LiIrO2 (R-3m) | r²SCAN | cell volume V (hexagonal axes, 12 atoms) 117.8 Å³
AgAl6 (C2/m) | GGA-PBEsol | cell volume V 227.0 Å³ | number of atoms in the cell 14
Ni3In2Bi (P-6m2) | SevenNet-0 (machine-learned potential) | cell volume V 110.2 Å³ | number of formula units Z 1
Ag$_{5}$Pb (#155) | r²SCAN | cell volume V (hexagonal axes) 341.8 Å³ | number of atoms in the cell 18
Ti$_{6}$C$_{5}$ (#12) | r²SCAN | cell volume V (Z = 2) 244.4 Å³ | volume per atom 11.11 Å³
monoclinic Ni$_{3}$Se$_{4}$ | PET-OMat-S (machine-learned potential) | cell volume V (Z = 2) 234.8 Å³
B1 GaN | GGA-PBE | cell volume V 78.78 Å³ | number of atoms in the cell 8 | volume per atom 9.848 Å³
LaNiI (P-3m1) | r2SCAN+rVV10 | cell volume V (6 atoms) 176.1 Å³
V2WIn (P4/mmm) | r²SCAN | cell volume V (4 atoms) 63.38 Å³ | volume per atom 15.84 Å³
NbP (#11) | r²SCAN | cell volume V 61.64 Å³ | number of atoms in the cell 4
Ba$_{3}$Nd$_{2}$O$_{6}$ (#148) | r²SCAN | cell volume V (hexagonal axes, 33 atoms) 719.1 Å³
Ca2Cu3Sb (R-3m) | GGA-PBEsol | cell volume V (hexagonal axes) 336.0 Å³ | number of atoms in the cell 18 | volume per atom 18.67 Å³
HfTiVTa2C5 (Pm) | MACE-MPA-0 (machine-learned potential) | cell volume V (Z = 2) 216.9 Å³
ScHfW4 (F-43m) | r²SCAN | cell volume V 437.5 Å³ | number of atoms in the cell 24
Sr$_{2}$CdAs$_{2}$ (#36) | GGA-PBE | cell volume V 589.0 Å³ | number of atoms in the cell 20
Cu$_{2}$Si$_{2}$O$_{7}$ (#146) | r2SCAN+U | cell volume V (hexagonal axes) 1408 Å³ | number of atoms in the cell 99
CoMgGe (P4/nmm) | GGA-PBEsol | cell volume V (6 atoms) 90.28 Å³ | volume per atom 15.05 Å³
C$_{4}$H$_{5}$NO$_{4}$S (#2) | rVV10 | cell volume V 297.7 Å³ | number of atoms in the cell 30
Ba$_{2}$SeH$_{2}$ (#139) | LDA | cell volume V 226.1 Å³ | number of atoms in the cell 10
Fe$_{2}$Co$_{3}$Pd$_{3}$ (#2) | r²SCAN (remark: doubtful: it relaxed to a cell whose proportions differ from the given one's by over 8%) | cell volume V (8 atoms) 103.7 Å³
TcAlSi (#12) | r2SCAN+rVV10 | cell volume V 159.5 Å³ | number of atoms in the cell 12 | volume per atom 13.29 Å³
Cu (#225) | GGA-PBE | cell volume V (4 atoms) 47.40 Å³
KCdSbBrCl$_{5}$ (#1) | HISS | cell volume V 290.0 Å³ | number of atoms in the cell 9
Cr$_{3}$Co$_{4}$Zn (#166) | r2SCAN+rVV10 | cell volume V (hexagonal axes) 268.1 Å³ | number of formula units Z 3
Ni3Zn (I4/mmm) | r2SCAN+rVV10 | cell volume V 87.24 Å³ | number of atoms in the cell 8 | volume per atom 10.90 Å³
InO(NO$_{3}$) (#54) | rev-vdW-DF2 | cell volume V (Z = 4) 314.4 Å³
Sc$_{2}$N (#166) | r²SCAN | cell volume V (hexagonal axes, Z = 3) 143.6 Å³
SrAgZnGa2 (I-4m2) | rVV10 | cell volume V (10 atoms) 221.2 Å³
AgCuHgPbTe$_{4}$ (#82) | r²SCAN | cell volume V 526.9 Å³ | number of atoms in the cell 16
Y$_{7}$B$_{3}$ (#63) | r²SCAN | cell volume V 954.4 Å³ | number of formula units Z 4
NdBiHf$_{2}$O$_{7}$ (#9) | r²SCAN | cell volume V 1255 Å³ | number of formula units Z 8 | volume per atom 14.26 Å³
CoPd (#62) | EAM (force field) | cell volume V 105.2 Å³ | number of formula units Z 4 | volume per atom 13.15 Å³